Calculated properties

Formula & Symmetry & Case & Theory & Remark & Result \\
\hline
Ruddlesden–Popper NaNdTiO4 & #129 & magnesium-for-neodymium substitution & r2SCAN with HSE06 band edges & further charges may be stable; The perfect crystal gains by a distortion that a defect or a carrier set off in another calculation, so it is probably unstable at 0 K, and these numbers are for the undistorted form & N_unpaired (excluding 4f, q = 0) 1; N_unpaired (excluding 4f, q = -1) 0.00 \\
monoclinic Sr2SmSbO6 & #14 & zirconium-for-samarium substitution & r2SCAN with HSE06 band edges & - & N_unpaired (excluding 4f, q = +1) 0.00; N_unpaired (excluding 4f, q = 0) 1; N_unpaired (excluding 4f, q = -1) 0.00 \\
tetragonal Cu2MoS4 & #111 & thulium-for-copper substitution & r2SCAN+rVV10 with HSE06 band edges & further charges may be stable & N_unpaired (excluding 4f, q = +2) 0.00; N_unpaired (excluding 4f, q = +1) 1; N_unpaired (excluding 4f, q = 0) 2 \\
BaAl2O(BO3)2 & R32 & Gd on Ba's site & r2SCAN with HSE06 band edges & - & N_unpaired (excluding 4f, q = +1) 0.00; N_unpaired (excluding 4f, q = 0) 1; N_unpaired (excluding 4f, q = -1) 0.00 \\
rhombohedral Sr3WO6 & #148 & neodymium-for-strontium substitution & r2SCAN with HSE06 band edges & further charges may be stable & N_unpaired (excluding 4f, q = +1) 0.00; N_unpaired (excluding 4f, q = 0) 1 \\
wurtz-stannite Cu2HgSiS4 & - & dysprosium-for-mercury substitution & r2SCAN with HSE06 band edges & further charges may be stable & N_unpaired (excluding 4f, q = +1) 0.00; N_unpaired (excluding 4f, q = 0) 1 \\
rhombohedral CsTmS2 & #166 & magnesium-for-thulium substitution & r2SCAN+rVV10 with HSE06 band edges & - & N_unpaired (excluding 4f, q = +1) 0.00; N_unpaired (excluding 4f, q = 0) 1; N_unpaired (excluding 4f, q = -1) 0.00 \\